DFT results

r2SCAN+rVV10 predicts that monoclinic CuBiSrTe₃ [No. 11] has a VB1–VB2 splitting of 0.38 eV.
r2SCAN+rVV10 predicts that orthorhombic MgCuRbS₂ [No. 67] has a VB1–VB2 splitting of 0.25 eV.
r2SCAN+rVV10 gives tetragonal CsAt₂F [No. 123] a VB1–VB2 splitting of 0.84 eV.
r2SCAN gives K2PaF7 [C2/c] a VB1–VB2 splitting of 0.00 eV.
r2SCAN predicts that rhombohedral Ir₂MgThH₆ [No. 166] has a VB1–VB2 splitting of 0.00 eV.
r2SCAN+rVV10 gives triclinic C₁₄H₄₀Si₆ [No. 2] a VB1–VB2 splitting of 0.11 eV.
r2SCAN+rVV10 gives rhombohedral SnSe₂O₆ [No. 146] a VB1–VB2 splitting of 0.56 eV.
r2SCAN+rVV10 gives monoclinic RhBa₆P₂I₃ [No. 12] a VB1–VB2 splitting of 0.01 eV.